Crystal & Symmetry & Method & Result & measured \\
\hline
BaCu6SiP & P4mm & r2SCAN+rVV10 & heat of formation -0.25 eV/atom & - \\
(SO₂)(Cl₂) & P2/c & rev-vdW-DF2 & calculated smallest direct gap 2.32 eV & - \\
Cs₄Sb₂S₅ & C2 & r2SCAN+rVV10 & heat of formation -1.07 eV/atom & - \\
calcium tellurite & Pnma & derived from a calculation of effective masses (r2SCAN on HSE06's structure, without spin-orbit coupling) & heavier-to-lighter carrier mean effective mass ratio 1.03 & - \\
Ba₂BiCuO₆ & Fm3̄m & r²SCAN & theoretical density 7.69 g/cm^3; cohesive energy (E_coh) 4.50 eV/atom; electronic density of states at the Fermi level N(E_F) 0.09 per eV per atom & - \\
LaMn₂Si₂ & I4/mmm & r²SCAN & theoretical density 5.48 g/cm^3; cohesive energy (E_coh) 4.58 eV/atom; electronic density of states at the Fermi level N(E_F) 0.58 per eV per atom & - \\
magnesium orthosilicate & Pmma & r²SCAN & heat of formation -3.00 eV/atom & Mg2SiO4 (Pnma): formation enthalpy -2174 kJ/mol, or -3.2189 eV/atom (298 K) \\
Y₂RhH₂ & I4/mmm & r²SCAN & theoretical density 6.26 g/cm^3; formation energy ΔE_cp relative to the most competing phases 46 meV atom⁻¹; cohesive energy (E_coh) 4.45 eV/atom; electronic density of states at the Fermi level N(E_F) 0.33 per eV per atom & - \\